According to r2SCAN+rVV10, Pm-3m ScPt3(100) on Cmce Ba2PdF6(100) has a minimum interfacial distance of 1.98 Å and a potential step due to the interface dipole of 0.00 eV.
At the r2SCAN+rVV10 level, BAs (110) on top of trigonal GeO2 (10-11) shows a minimum interfacial distance of 1.40 Å.
According to r2SCAN+rVV10, PrB6 (111) on top of trigonal GeO2 (10-10) has a minimum interfacial distance of 1.51 Å and a potential step due to the interface dipole of -1.25 eV.
At the r2SCAN+rVV10 level, NiSi (111) on top of InGaO3 (10-10) shows a minimum interfacial distance of 1.68 Å and a potential step due to the interface dipole of 0.35 eV.
According to r2SCAN+rVV10, P63/mmc Ti2InN(0001) on I4/m Ga2Te5(100) has a minimum interfacial distance of 2.61 Å and a potential step due to the interface dipole of -0.33 eV.
According to r2SCAN+rVV10, TiW (111) [bcc (111)] on top of CaZn2P2 (0001) has a minimum interfacial distance of 2.44 Å and a potential step due to the interface dipole of -0.90 eV.
At the r2SCAN+rVV10 level, MoP2 (111) on top of ScAlN2 (010) [wurtzite (10-10)] shows a minimum interfacial distance of 1.80 Å and a potential step due to the interface dipole of 3.24 eV.
At the r2SCAN+rVV10 level, Ni3Ge (100) on top of TiP2S6 (110) shows a minimum interfacial distance of 2.10 Å and a potential step due to the interface dipole of -0.78 eV.
According to r2SCAN+rVV10, FePt (001) on top of PbSe (100) has a minimum interfacial distance of 2.41 Å.
According to r2SCAN+rVV10, CrSb (0001) on top of AgGaTe2 (110) has a minimum interfacial distance of 2.52 Å and a potential step due to the interface dipole of -1.40 eV.
According to r2SCAN+rVV10, ZrSi2 (001) on top of Ta2O5 (100) has a minimum interfacial distance of 1.75 Å and a potential step due to the interface dipole of -0.231 eV.
According to r2SCAN+rVV10, ScAl3 (100) on top of PbTe (100) has a minimum interfacial distance of 2.81 Å.
At the r2SCAN+rVV10 level, P63/mmc VP(10-10) on P-421m AgYTe2(001) shows a minimum interfacial distance of 2.58 Å and a potential step due to the interface dipole of 0.36 eV.
According to r2SCAN+rVV10, SiO2 (001) (I-42d) on top of ZnGeAs2 (100) has a minimum interfacial distance of 1.79 Å.
At the r2SCAN+rVV10 level, ZnGa2Se4 (100) on top of Cu2ZnSnS4 (100) shows a minimum interfacial distance of 2.30 Å.
According to r2SCAN+rVV10, I41/amd Sn(110) on I41/amd GdVO4(110) has a minimum interfacial distance of 2.22 Å and a potential step due to the interface dipole of -0.15 eV.